Calculated properties

Task: estimate the r²SCAN+rVV10 result for CrSe2 (R3m).
Answer: vertical distance between the top and bottom atoms of a layer 3.15 Å, centre-to-centre layer separation in the crystal 6.42 Å and shortest distance between atoms in adjacent layers 3.79 Å